Computed values

- Ba2LaTaO6 [C2/m], at 2.5 GPa: r²SCAN+D3(BJ)+SOC V/N 15.8 Å³/atom
- BaTiV2O8 [P-3m1]: r²SCAN + SOC valence-band spin-splitting energy 0.00 meV, spin-splitting coefficient αVB 0.00 eV Å, conduction band spin-splitting energy 0.00 meV, conduction-band spin-splitting constant α 0.00 eV Å
- CdInPS [R3m]: r²SCAN+rVV10 and r²SCAN (remark: signs depend on the cell's orientation) piezoelectric coefficient d15 -3.4 pC/N, piezoelectric coefficient d22 -1.9 pC/N, piezoelectric coefficient d31 -1.5 pC/N, piezoelectric coefficient d33 3.6 pC/N
- MgAu8In2 [C2/m]: r²SCAN free-carrier plasma frequency 6.42 eV, rms band velocity at the Fermi level 10.9 ×10⁵ m/s, product of electrical resistivity ρ and carrier mean free path λ 13.5 ×10⁻¹⁶ Ω m², lowest Drude plasma frequency 5.70 eV, ωp,max 7.01 eV, ρ × λ (best axis) 11.4 ×10⁻¹⁶ Ω m²